DFT results

When tetragonal LaPd2Zn2 (space group I4/mmm) is calculated with r²SCAN, the spectral width of the indefinite-permittivity range is 0.00 eV and the mean imaginary dielectric constant ε₂ due to interband transitions at wavelengths of 800 to 2500 nm is 36.

When monoclinic Fe2Pt (space group C2/m) is calculated with LDA, the mean density of states in a window of roughly ±0.2 eV centred on EF is 0.887 states/eV per atom, the DOS spin polarization near EF is -41.57 % and the maximum site-projected spin moment is 2.787 Bohr magnetons.

When tetragonal Sr2BiAlO6 (space group I4/m) is calculated with r²SCAN, the mass density is 6.73 g/cm3.

We ran r2SCAN+rVV10 on a neutral Li interstitial in FeSO4 (space group Pnma) (48-atom cell, from the pure elements) (remark: doubtful: it includes the strain energy of another functional's geometry) and found that its ΔEf is -0.83 eV.

We ran r²SCAN on orthorhombic Mg5ZnGa6 (space group Immm) and found that its average net Bader charge per Mg atom is 1.53 e, its average net Bader charge per Zn atom is -0.34 e and its average net Bader charge per Ga atom is -1.22 e.

When Ca3Ag4 (space group R-3) is calculated with r²SCAN, the number of electrons in occupied 4d states per Ag atom is 9.9 and the Ag 4d-band center vs. EF (occupied states) is -5.09 eV.

We ran r²SCAN on hexagonal Mg2Rh (space group P-62m) and found that its mean Bader basin volume V_Bader of Mg is 6.4 Å^3 and its mean Bader basin volume V_Bader of Rh is 37.6 Å^3.

We ran HSE06 on a P-for-Si substitution complexed with the O vacancy (PSi–VO) in hafnon (hafnium silicate) and found that its complex binding energy (p-type limit, EF = Ev, positive if bound) is -0.88 eV, its complex binding energy (EF = Ev + Eg/2, positive if bound) is 1.09 eV and its complex binding energy (neutral pair from neutral constituents, positive if bound) is 1.92 eV.

When C6H16N2O6 (space group P21) is calculated with r2SCAN+rVV10, the compression modulus is 22 GPa.

We ran r²SCAN on orthorhombic Y2MgAl2 (space group Cmmm) and found that its electric field gradient Vzz at Al is 1.99 ×10²¹ V/m², its aluminum electric field gradient (EFG) asymmetry parameter is 0.30, its absolute value of the nuclear quadrupole coupling constant of aluminum is 7.04 MHz and its max. NQR freq. (Al) is 2.08 MHz.

We ran r2SCAN+U on rhombohedral bismuth nickelate (BiNiO3) (space group R3) and found that its band gap pressure coefficient is -36.5 meV/GPa, its calculated dE_g/d ln V is 4.85 eV, its calculated rate of change of the minimum vertical gap with the natural logarithm of volume is 0.88 eV, its d ln M/d ln V is 0.11 and its bulk modulus B is 133 GPa.

We ran r²SCAN on triclinic ZrTi2O6 (space group P1) and found that its mean Bader basin volume V_Bader of Zr is 10.0 Å^3, its mean Bader basin volume V_Bader of Ti is 7.0 Å^3 and its mean Bader basin volume V_Bader of O is 12.4 Å^3.

When hexagonal MnCuGa (space group P63/mmc) is calculated with r²SCAN, the number of electrons in occupied 3d states per Mn atom is 5.6, the Mn 3d-band center vs. EF (occupied states) is -3.17 eV, the number of electrons in occupied 3d states per Cu atom is 9.7, the Cu 3d-band center vs. EF (occupied states) is -3.70 eV, the number of electrons in occupied 4s states per Ga atom is 1.3 and the Ga 4s-band center vs. EF (occupied states) is -7.22 eV.

We ran r2SCAN+rVV10 on monoclinic LaCuMgTe3 (space group P21/m) and found that its elastic stiffness constant C11 is 59.3 GPa, its elastic stiffness constant C12 is 30.2 GPa, its elastic stiffness constant C13 is 38.2 GPa, its elastic stiffness constant C22 is 104 GPa, its elastic stiffness constant C23 is 29.8 GPa and its elastic stiffness constant C33 is 76.7 GPa.

When the Cl vacancy (VCl) in rhombohedral RbZn2(BO3)Cl2 (space group R32) is calculated with r2SCAN with HSE06 band edges, the ZPL for capture of a valence-band hole (initial charge state 0) is 3.99 eV, the Franck–Condon relaxation energy on hole trapping by the 0 charge state is 2.07 eV, the mean energy of the phonons coupled to hole capture by a centre of charge 0 is 43 meV, the classical barrier height Eb for nonradiative h⁺ capture at q = 0 is 0.45 eV, the emission maximum assuming radiative hole capture by a center of charge 0 is 1.93 eV and the spectral width of the emission at T = 300 K (h⁺ capture, initial q = 0) is 0.85 eV.

We ran r2SCAN+rVV10 on LaFeB (space group P4/nmm) and found that its layer exfoliation energy is 73.32 meV/Å².

When hexagonal La2Au3Ga6 (space group P-62m) is calculated with r²SCAN, the La 5d PDOS at EF (states/eV/La atom) is 0.88, the La 4f PDOS at EF (states/eV/La atom) is 0.10, the Au 5d PDOS at EF (states/eV/Au atom) is 0.082, the Ga 4s PDOS at EF (states/eV/Ga atom) is 0.035 and the Ga 4p PDOS at EF (states/eV/Ga atom) is 0.44.

We ran r2SCAN+rVV10 on amorphous Si–H (88 at.% Si and 12 at.% H, density 2.144 g/cm³) (remark: a learned potential made the glass) and found that its harmonic phonon specific heat at 100 K is 0.304 J/g·K, its harmonic phonon specific heat at 150 K is 0.474 J/g·K, its harmonic phonon specific heat at 200 K is 0.605 J/g·K, its harmonic phonon specific heat at 250 K is 0.697 J/g·K, its harmonic phonon specific heat at 300 K is 0.761 J/g·K and its harmonic phonon specific heat at 400 K is 0.839 J/g·K.

We ran optPBE-vdW on tetragonal Ag2AuIn (space group P4/mmm) and found that its ΔHf is -0.08 eV atom⁻¹.

When monoclinic YbCuW2O8 (space group P2/c) is calculated with r²SCAN, the colour parameter L* is 54, the redness (a*) is -2, the CIE 1976 b* coordinate is -2 and the CIELAB chroma C* is 3.

When hexagonal SrLaPd4In2 (space group P-6m2) is calculated with r²SCAN, the temperature coefficient of resistivity at 300 K is 0.34 % per K, the resistivity ρ at T = 77 K is 3.7 μΩ·cm, the lowest 8 nm nanowire resistivity among the three axes at 300 K is 23 μΩ·cm, the current-weighted carrier mean free path ℓ (300 K) is 8.4 nm, the Drude relaxation time at 300 K is 12 fs and the electronic contribution to the thermal conductivity at 300 K (Wiedemann–Franz law) is 43 W/mK.

We ran r²SCAN on the (301) surface of Cu8Si (space group I4/mmm) (remark: on (301), next to Cu) and found that its r2SCAN activation energy for H2 dissociation from the gas phase is 0.38 eV, its r2SCAN energy of H2 fragments coadsorbed on neighboring sites is -0.66 eV and its H2 dissociation TS energy (r2SCAN) is 0.38 eV.

We ran PET-MAD-S 1.6 (machine-learned potential) on hexagonal Ti3ZnC2 (space group P63/mmc) and found that its cell volume per atom is 12.5 Å3/atom.

When orthorhombic TiPtSi (210) (space group Pnma) (Si termination above Ti) is calculated with r²SCAN, the change in distance of the outermost Si atoms from the slab midplane on relaxation is 0.02 Å.